First-principles data

Crystal	Functional	Remark	Result
non-crystalline Si–Ba–O–N (29.6 at.% Si, 11.5 at.% Ba, 35.3 at.% O and 23.6 at.% N)	r²SCAN+rVV10	a learned potential made the glass	phonon heat capacity Cv(100 K) in the harmonic approximation 0.197 J/g·K; phonon heat capacity Cv(150 K) in the harmonic approximation 0.288 J/g·K; phonon heat capacity Cv(200 K) in the harmonic approximation 0.365 J/g·K; phonon heat capacity Cv(250 K) in the harmonic approximation 0.429 J/g·K; phonon heat capacity Cv(300 K) in the harmonic approximation 0.483 J/g·K; phonon heat capacity Cv(400 K) in the harmonic approximation 0.562 J/g·K
non-crystalline Si₂₃Al₇.₄B₅O₆₄.₆	r²SCAN+rVV10	a learned potential made the glass; the cells have voids	phonon heat capacity Cv(100 K) in the harmonic approximation 0.269 J/g·K; phonon heat capacity Cv(150 K) in the harmonic approximation 0.424 J/g·K; phonon heat capacity Cv(200 K) in the harmonic approximation 0.555 J/g·K; phonon heat capacity Cv(250 K) in the harmonic approximation 0.667 J/g·K; phonon heat capacity Cv(300 K) in the harmonic approximation 0.761 J/g·K; phonon heat capacity Cv(400 K) in the harmonic approximation 0.905 J/g·K
non-crystalline Sn₂₇.₅Zn₈.₇O₆₃.₈	r²SCAN+rVV10	a learned potential made the glass	phonon heat capacity Cv(100 K) in the harmonic approximation 0.167 J/g·K; phonon heat capacity Cv(150 K) in the harmonic approximation 0.248 J/g·K; phonon heat capacity Cv(200 K) in the harmonic approximation 0.311 J/g·K; phonon heat capacity Cv(250 K) in the harmonic approximation 0.357 J/g·K; phonon heat capacity Cv(300 K) in the harmonic approximation 0.392 J/g·K; phonon heat capacity Cv(400 K) in the harmonic approximation 0.435 J/g·K
amorphous B-Ti-Ta-W (30 at.% Ti, 23 at.% Ta and 15 at.% W, balance B)	r2SCAN	a learned potential made the glass	phonon heat capacity Cv(500 K) in the harmonic approximation 0.265 J/g·K; phonon heat capacity Cv(600 K) in the harmonic approximation 0.271 J/g·K
a-FeHfB (atomic ratio Fe:Hf:B = 67:13:20)	r2SCAN	a learned potential made the glass	phonon heat capacity Cv(500 K) in the harmonic approximation 0.375 J/g·K; phonon heat capacity Cv(600 K) in the harmonic approximation 0.382 J/g·K
non-crystalline InGeSe (atomic ratio In:Ge:Se = 16:46:38)	r²SCAN+rVV10	a learned potential made the glass	phonon heat capacity Cv(500 K) in the harmonic approximation 0.300 J/g·K; phonon heat capacity Cv(600 K) in the harmonic approximation 0.301 J/g·K
amorphous In39Sn39Zn22 oxide	r²SCAN+rVV10	a learned potential made the glass	phonon heat capacity Cv(500 K) in the harmonic approximation 0.446 J/g·K; phonon heat capacity Cv(600 K) in the harmonic approximation 0.459 J/g·K
non-crystalline Sn₁₇.₄In₆.₇W₆Zn₃.₄O₆₆.₄	r²SCAN+rVV10	a learned potential made the glass	phonon heat capacity Cv(500 K) in the harmonic approximation 0.423 J/g·K; phonon heat capacity Cv(600 K) in the harmonic approximation 0.438 J/g·K